Computed values

| formula | symmetry | system | functional | remark | formation energy [eV] |
|---|---|---|---|---|---|
| In₄IrSr | Pmma, #51 | Vac_Ir× defect, Ir-rich conditions | DFT (r2SCAN) | - | 1.37 |
| RuKO₃ | R3̄, #148 | Vac_K× defect, 70-atom supercell, elemental reference states | r2SCAN+SOC | doubtful: it includes the strain energy of another functional's geometry | 2.41 |
| VO2 | Pnma | neutral V vacancy, V-rich | r2SCAN+U | - | 5.89 |
| Sc₃NiO₆ | P1̄, #2 | Vac_O× defect, O-rich conditions | DFT (r2SCAN) | - | 2.62 |
| SnPt₃SeS₇ | Cm, #8 | Vac_S× defect (site 4 of 7), 24-atom supercell, elemental reference states | PET-MAD-S 1.6+D3(BJ) (machine-learned potential) | - | 2.76 |
| BiMoTi₂ | P4/mmm, #123 | Vac_Bi× defect, 32-atom supercell, elemental reference states | hybrid DFT (HSE06) | doubtful: it includes the strain energy of another functional's geometry | 1.43 |
| SnGe₂Si₄ | Imm2, #44 | Vac_Sn× defect (next to 4 Si), 28-atom supercell, elemental reference states | DFT (r2SCAN) | doubtful: a label or description may not fit the structure that was computed | 2.11 |
| Mn2O3 | Ia-3 | neutral H interstitial, 40-atom cell, O-rich | DFT (LDA) | - | 1.51 |
| InCu₂ | Cmcm, #63 | Oᵢ× defect, supercell of 36 atoms, under copper-rich conditions | hybrid DFT (HSE06) | doubtful: it includes the strain energy of another functional's geometry | -0.33 |
| Sn₃P₄ | R3̄m, #166 | Vac_Sn× defect (6-fold site), supercell of 28 atoms, under tin-rich conditions | DFT (r2SCAN) | - | 2.38 |
| Rh₂YB₂C | I4/mmm, #139 | Vac_C× defect, C-rich conditions | DFT (r2SCAN) | - | 0.17 |
| Ti₅Si₃ | I4/mcm, #140 | Vac_Ti× defect (14-fold site), supercell of 32 atoms, under silicon-rich conditions | DFT (LDA) | doubtful: it includes the strain energy of another functional's geometry | 2.03 |
| NbNa₃Se₄ | I4̄3m, #217 | Vac_Se× defect, 32-atom supercell, elemental reference states | hybrid DFT (HSE06) | doubtful: it includes the strain energy of another functional's geometry | 3.51 |
| Ga₇PAs₂Sb₄ | Imm2, #44 | Vac_Sb× defect (site 4 of 4), 28-atom supercell, elemental reference states | PBEsol+D3(BJ) | doubtful: it includes the strain energy of another functional's geometry | 2.66 |
| Sc₂O₂S | P6₃/mmc, #194 | Vac_O× defect, O-rich conditions | DFT (r2SCAN) | - | 6.24 |
| RuAlLa₂O₆ | P2₁/c, #14 | Vac_O× defect, O-rich conditions | DFT (r2SCAN) | - | 4.84 |
| La4Sn3 | I-43d | neutral La vacancy, 28-atom cell, Sn-rich | DFT (r2SCAN) | - | 1.76 |
| In₂Ag₃AuNi₆ | P3m1, #156 | Auᵢ× defect, 36-atom supercell, elemental reference states | DFT (r2SCAN) | - | -0.50 |
| HgSbAs | R3m, #160 | Vac_As× defect, As-rich conditions | r2SCAN+rVV10 | - | 1.13 |
| Cu₃NiSc₄ | P4/mmm, #123 | Vac_Ni× defect, 32-atom supercell, elemental reference states | DFT (r2SCAN) | - | 1.40 |
| TiAs₂O₇ | P2₁/c, #14 | Vac_O× defect, O-rich conditions | DFT (r2SCAN) | - | 1.90 |
| IrTiGe | Pnma, #62 | Ti_Ge× defect, 24-atom supercell, elemental reference states | DFT (PBEsol) | - | 1.09 |
| RbSbTe₂ | R3m, #160 | Sbᵢ× defect, 28-atom supercell, elemental reference states | hybrid DFT (HSE06) | doubtful: it includes the strain energy of another functional's geometry | 2.41 |
| SnPb₄Se₄Te | Cm, #8 | Vac_Pb× defect (site 4 of 4), 30-atom supercell, elemental reference states | PET-OMat-S (machine-learned potential) | - | 1.36 |